Calculated properties

## Ta3V2N5 in P-6m2
PBEsol+DMFT results
electronic heat capacity coefficient γ: 1.86 mJ/(mol K²)

## Ni₂Co in Fmmm, orthorhombic
PBEsol+DMFT results
electronic heat capacity coefficient γ: 75.00 mJ/(mol K²)

## ZrVSe4 in C2/m
PBEsol+DMFT results
electronic heat capacity coefficient γ: 27.708 mJ/(mol K²)

## PtCo₂ in I4₁/amd, tetragonal
PBEsol+DMFT results
electronic heat capacity coefficient γ: 48.09 mJ/(mol K²)

## VGeO₄ in Cmmm, orthorhombic
PBEsol+DMFT results
electronic heat capacity coefficient γ: 61.14 mJ/(mol K²)

## NiRh₃Mg₄ in R-3m, rhombohedral
PBEsol+DMFT results
electronic heat capacity coefficient γ: 10.664 mJ/(mol K²)

## Tc₂Ca₂SrBa₃O₁₂ in P-4, tetragonal
PBEsol+DMFT results
electronic heat capacity coefficient γ: 53.92 mJ/(mol K²)

## Cr₂Y₂C₃ in C2/m, monoclinic
PBEsol+DMFT results
electronic heat capacity coefficient γ: 13.265 mJ/(mol K²)

## CrAl12 in Im-3, (001) surface, 11.2 Å film
PBEsol+DMFT results
electronic heat capacity coefficient γ: 19.27 mJ/(mol K²)

## CrNi5 in Cmmm
PBEsol+DMFT results
electronic heat capacity coefficient γ: 44.502 mJ/(mol K²)

## CaFeC, (100) film, about 12 Å thick (on the ordered crystal's own axes), with Sr for the outermost Ca
PBEsol+DMFT results
electronic heat capacity coefficient γ: 3.669 mJ/(mol K²)

## L10 NiCo
PBEsol+DMFT results
electronic heat capacity coefficient γ: 41.30 mJ/(mol K²)

## NbTa₂Hf₉O₃ in P-3m1, trigonal, -0.75% uniaxial strain along [0001]
PBEsol+DMFT results
electronic heat capacity coefficient γ: 20.40 mJ/(mol K²)

## NiMo₂Nb in R-3m, rhombohedral
PBEsol+DMFT results
electronic heat capacity coefficient γ: 10.988 mJ/(mol K²)

## L12 Al₃Ti in Pm-3m, cubic
PBEsol+DMFT results
electronic heat capacity coefficient γ: 5.764 mJ/(mol K²)

## V₅Se₂S₂ in C2/m, monoclinic, (001) facet, 6.4 Å film
PBEsol+DMFT results
electronic heat capacity coefficient γ: 52.470 mJ/(mol K²)